{"formula": "Al3Be2Zn2Li3S10", "sg": "I-42d, tetragonal", "xc": "DFT (r2SCAN)", "total magnetic moment [μB/formula unit]": 0.00}